Calculated properties

According to PET-OMat-S (machine-learned potential), RuNi₃Cu₃Al (space group R3m) has an E_form of -0.01 eV per atom. At the r²SCAN level, YHfCu₂Ga₂ (space group P6̄m2) shows an unscreened Drude plasma energy of 3.53 eV, a smallest principal value of unscreened ħω_p of 2.69 eV, a ħω of the lowest plasmon of 13.86 eV, a localised surface plasmon Q factor (−ε1/ε2) for 633 nm light of 0.11, a solar absorptance at zero transmittance of 46 % and a VLT (10 nm film) of 34 %.